Computed values

According to GGA-PBEsol, lanthanum antimonide (LaSb2) (P2_1/c, no. 14) has a cell volume V of 352.2 Å³, a number of formula units Z of 4 and a volume per atom of 29.35 Å³.
At the r2SCAN+rVV10 level, nickel titanium telluride (NiTi2Te5) (P-3m1, no. 164) shows a cell volume V of 397.8 Å³ and a number of formula units Z of 2.
At the PBE+D3(BJ) level, Bi1 Sb1 Se3 (Pnma, no. 62) shows a cell volume V (Z = 4) of 537.8 Å³.
At the r2SCAN+D4 level, Cl11 Ge4 Li3 (C2, no. 5) shows a cell volume V of 897.1 Å³ and a number of formula units Z of 2.
At the r²SCAN level, rhodium palladium arsenide (RhPdAs) (P4/nmm, no. 129) shows a cell volume V of 93.22 Å³ and a number of atoms in the cell of 6.
At the r2SCAN+rVV10 level, C1 O4 Zr1 (P-1, no. 2) shows a cell volume V of 895.7 Å³ and a number of atoms in the cell of 72.
At the Stillinger-Weber (force field) level, Hg1 Se1 Te1 Zn1 (Cm, no. 8) shows a cell volume V (16 atoms) of 441.1 Å³.
According to r2SCAN+D4, intermetallic YCu2 (Imma, no. 74) has a cell volume V of 209.2 Å³, a number of formula units Z of 4 and a volume per atom of 17.43 Å³.
At the BEEF-vdW level, Ni3Sn-type Mn3Sn shows a cell volume V of 123.6 Å³, a number of formula units Z of 2 and a volume per atom of 15.45 Å³.
At the r²SCAN level, intermetallic BaLa2Cu6 (P6/mmm, no. 191) shows a cell volume V of 195.5 Å³ and a number of formula units Z of 1.
At the GFN1-xTB (tight binding) level, intermetallic Ir7Al (Fm-3m, no. 225) shows a cell volume V of 458.5 Å³, a number of atoms in the cell of 32 and a volume per atom of 14.33 Å³.
According to GGA-PBEsol, intermetallic TaNbPd3 (P4mm, no. 99) has a cell volume V (10 atoms) of 157.8 Å³.
According to r²SCAN, Cu8Au (I4/mmm) has a cell volume V of 218.9 Å³ and a number of formula units Z of 2.
At the r²SCAN level, magnesium zinc oxide (MgZn5O6) (P3m1, no. 156) shows a cell volume V (Z = 1) of 141.7 Å³ and a volume per atom of 11.81 Å³.
According to GGA-PBE, Fe3Cu5 (Pmm2) has a cell volume V (8 atoms) of 96.14 Å³.
According to PET-OMat-S (machine-learned potential), intermetallic Ag3Sn (Cmcm, no. 63) has a cell volume V (Z = 4) of 318.1 Å³.
At the GGA-PBE level, C14 ZrAl2 (P63/mmc) shows a cell volume V (Z = 4) of 212.9 Å³.
At the r2SCAN+D4 level, Cl1 Ga1 Te1 (Pca2_1, no. 29) shows a cell volume V of 367.2 Å³ and a number of formula units Z of 4.
According to SOGGA11, strontium hafnium oxide (SrHfO3) (Cmcm, no. 63) has a cell volume V (20 atoms) of 439.0 Å³.
According to r²SCAN, silver indium aluminum oxide (Ag2InAlO4) (C2/m, no. 12) has a cell volume V of 816.0 Å³ and a number of atoms in the cell of 64.
At the r²SCAN level, Ba2ZrPbO6 (C2/m) shows a cell volume V (Z = 2) of 305.2 Å³.
At the r²SCAN level, cesium indium arsenide (Cs6InAs3) (P2_1/m, no. 11) shows a cell volume V of 814.0 Å³, a number of atoms in the cell of 20 and a volume per atom of 40.70 Å³.
At the r²SCAN level, intermetallic Ti5Cu3 (P4/mmm, no. 123) shows a cell volume V of 119.6 Å³ and a number of atoms in the cell of 8.
According to r2SCAN+rVV10, holmium osmium telluride (Ho4OsTe) (Pnma, no. 62) has a cell volume V (24 atoms) of 610.6 Å³.
According to MACE-MPA-0 (machine-learned potential), Ag2 Al1 Ga1 S3 Te1 (P1, no. 1) has a cell volume V of 193.4 Å³ and a number of atoms in the cell of 8.
According to r²SCAN, zincblende CrTe has a cell volume V (Z = 4) of 243.4 Å³.
At the r2SCAN+U level, cobalt chromium vanadium oxide (CoCrVO7) (P1, no. 1) shows a cell volume V of 132.5 Å³ and a number of atoms in the cell of 10.
According to r²SCAN, Ga3Al4SbAs4P2 (Imm2) has a cell volume V of 641.5 Å³ and a number of atoms in the cell of 28.
At the MACE-MPA-0 (machine-learned potential) level, alpha-AlPO4 shows a cell volume V of 251.2 Å³ and a number of atoms in the cell of 18.
According to r²SCAN, tantalum gold carbide (Ta11Au2C9) (R3m, no. 160) has a cell volume V (hexagonal axes, Z = 3) of 822.4 Å³.
According to MACE-MPA-0 (machine-learned potential), alpha-Ta2C (P-3m1, no. 164) has a cell volume V (3 atoms) of 41.45 Å³.
At the r²SCAN level, intermetallic U3Pt4 (R-3, no. 148) shows a cell volume V (hexagonal axes, Z = 6) of 890.8 Å³.